First-principles data

Crystal & Symmetry & Theory & Result \\
\hline
AuCuSO & R3m & MACE-MPA-0 (machine-learned potential) & cell volume V (hexagonal axes) 215.0 Å³; number of formula units Z 3 \\
B2 RuGa & Pm-3m & r²SCAN & cell volume V 26.95 Å³; number of atoms in the cell 2 \\
Sc2NbSiO7 & Cm & PET-OMat-S (machine-learned potential) & cell volume V 292.1 Å³; number of formula units Z 2 \\
BaLaCdTaO6 & Cm & r²SCAN & cell volume V 288.6 Å³; number of formula units Z 2 \\
MnCoGe & P6_3/mmc & GGA-PBE & cell volume V 75.76 Å³; number of atoms in the cell 6; volume per atom 12.63 Å³ \\
BaMg & Imma & PET-OMat-S (machine-learned potential) & cell volume V (Z = 4) 322.3 Å³ \\
BaLu2PdO5 & P4/mbm & r²SCAN & cell volume V 239.9 Å³; number of formula units Z 2 \\
GaAlO3 & R3c & PET-OMAD-S (machine-learned potential) & cell volume V (hexagonal axes) 273.4 Å³; number of atoms in the cell 30; volume per atom 9.114 Å³ \\